Crystal & Space group & System & Functional & Remark & Result \\
\hline
N2 O1 Sr1 W1 & No. 1 & N antisite on the O site, 1a position, fractional coordinates 0.77, 0.72, 0.27, equilibrated with the crystal's decomposition phases & r2SCAN with HSE06 band edges & - & formation energy with Fermi level at valence band top (charge +3) 1.45 eV; formation energy with Fermi level at valence band top (charge +2) 1.26 eV; formation energy with Fermi level at valence band top (charge -1) 1.50 eV \\
Al$_{2}$Se$_{3}$ (aluminium selenide) & No. 9 & - & r2SCAN+rVV10 and r2SCAN & signs depend on the cell's orientation & piezoelectric strain coefficient (d11) -3.1 pC/N; piezoelectric strain coefficient (d12) 2.5 pC/N; piezoelectric strain coefficient (d13) 0.4 pC/N; piezoelectric strain coefficient (d15) -2.1 pC/N; piezoelectric strain coefficient (d24) 1.7 pC/N; piezoelectric strain coefficient (d26) 3.7 pC/N \\